Compound  Symmetry  Case  Method  Result
CsCl-type AgLi  Pm-3m  +2% biaxial strain in the (110) plane, other dimensions held  DFT-LDA  density of states within about 0.2 eV of the Fermi energy 0.295 states/eV per atom; average electron speed at the Fermi level 10.06 10⁵ m/s; intraband plasma frequency ωp (isotropic average) 7.741 eV; bulk resistivity × MFP, directional mean 9.118 10⁻¹⁶ Ω m²; ΔE vs. the undeformed cell 3.811 meV per atom; average in-plane stress (tensile positive) 2.317 GPa
MoZrGe2  R-3m  on the lattice of ZrTaGe2  r2SCAN meta-GGA  density of states within about 0.2 eV of the Fermi energy 0.628 states/eV per atom; average electron speed at the Fermi level 3.097 10⁵ m/s
O3-TiNaO2  -  -  DFT (PBEsol)  density of states within about 0.2 eV of the Fermi energy 0.490 states/eV per atom; average electron speed at the Fermi level 3.191 10⁵ m/s; Voigt–Reuss–Hill shear modulus 87.93 GPa; Young's modulus E in the Hill approximation 216.6 GPa; C11 291.5 GPa; C12 76.55 GPa
breithauptite (NiSb)  P63/mmc  +3% uniaxial strain along [0001]  DFT-LDA  density of states within about 0.2 eV of the Fermi energy 0.443 states/eV per atom; average electron speed at the Fermi level 6.770 10⁵ m/s; ΔE vs. the undeformed cell 6.428 meV per atom; σ_uniaxial (tensile > 0) 4.437 GPa
CoRuSi2  P4/mmm  -  DFT-LDA  density of states within about 0.2 eV of the Fermi energy 0.444 states/eV per atom; average electron speed at the Fermi level 3.950 10⁵ m/s; Voigt–Reuss–Hill shear modulus 90.24 GPa; Young's modulus E in the Hill approximation 243.2 GPa; C11 404.6 GPa; C12 213.9 GPa
body-centered cubic lithium  -  -  DFT (PBE)  density of states within about 0.2 eV of the Fermi energy 0.479 states/eV per atom; average electron speed at the Fermi level 8.390 10⁵ m/s
NbTaTi2C4  P4/mmm  -  DFT (PBEsol)  density of states within about 0.2 eV of the Fermi energy 0.311 states/eV per atom; Voigt–Reuss–Hill shear modulus 222.2 GPa; Young's modulus E in the Hill approximation 535.5 GPa; C11 589.3 GPa; C12 200.5 GPa; C13 114.9 GPa
fluorite-type ScH2  Fm-3m  -  MS2  density of states within about 0.2 eV of the Fermi energy 0.222 states/eV per atom; average electron speed at the Fermi level 5.967 10⁵ m/s
NiCoPtSi6  I4mm  -  DFT (PBEsol)  density of states within about 0.2 eV of the Fermi energy 0.162 states/eV per atom
MnP-type nickel monosilicide  -  -  optB86b-vdW  density of states within about 0.2 eV of the Fermi energy 0.257 states/eV per atom
LaIrGe3  I4mm  -  rSCAN  density of states within about 0.2 eV of the Fermi energy 0.275 states/eV per atom
WTaGe2Si2  P4/mmm  -  r2SCAN meta-GGA  density of states within about 0.2 eV of the Fermi energy 0.222 states/eV per atom; Voigt–Reuss–Hill shear modulus 161.1 GPa; Young's modulus E in the Hill approximation 378.1 GPa; C11 330.7 GPa; C12 132.8 GPa; C13 95.52 GPa
shandite-type Pb2Ni3Se2  -  -  DFT (PBEsol)  density of states within about 0.2 eV of the Fermi energy 0.620 states/eV per atom; Voigt–Reuss–Hill shear modulus 27.56 GPa; Young's modulus E in the Hill approximation 73.24 GPa; C11 97.36 GPa; C12 57.30 GPa; C13 54.18 GPa
VZrC2  P4/mmm  -  SCAN  density of states within about 0.2 eV of the Fermi energy 0.452 states/eV per atom; average electron speed at the Fermi level 4.319 10⁵ m/s
Au2Lu  I4/mmm  -  DFT-LDA  density of states within about 0.2 eV of the Fermi energy 0.310 states/eV per atom; average electron speed at the Fermi level 7.192 10⁵ m/s
MgCu2Ge  Fm-3m  on the lattice of LiCu2Ge  r2SCAN meta-GGA  density of states within about 0.2 eV of the Fermi energy 0.171 states/eV per atom; average electron speed at the Fermi level 7.689 10⁵ m/s